{"compound": "Sr2SbTaO6", "space_group": "Fm-3m", "system": "at 6 GPa", "method": "WC", "remark": "doubtful: it includes the strain energy of another functional's geometry", "enthalpy difference with respect to the R-3 structure [meV/atom]": 112.9}